Computed values

DFT-HSE06 run on AuBiO6Sr2 (No. 12) finished: volume of the conventional unit cell = 302.7 Å³, number of atoms in the cell = 20
DFT-PBEsol run on Cl6HgInTl (No. 149) finished: volume of the conventional unit cell = 269.0 Å³, number of atoms in the cell = 9
DFT-PBEsol run on Ti2Pt2Ni2InAl (P-4m2) finished: volume of the conventional unit cell = 115.6 Å³, number of formula units Z = 1
revTPSS run on SiHfO4 (Cmmm) finished: volume of the conventional unit cell = 122.6 Å³, number of atoms in the cell = 12
DFT-PBEsol run on Co6Cu (No. 12) finished: volume of the conventional unit cell (14 atoms) = 148.7 Å³
HSEsol run on CdIn2GeAs4 (I-42m) finished: volume of the conventional unit cell (16 atoms) = 417.1 Å³, volume per atom = 26.07 Å³
DFT-PBEsol run on PW (No. 187) finished: volume of the conventional unit cell (2 atoms) = 28.51 Å³
DFT-PBE run on C2Co13YZr2 (No. 191) finished: volume of the conventional unit cell = 217.6 Å³, number of atoms in the cell = 18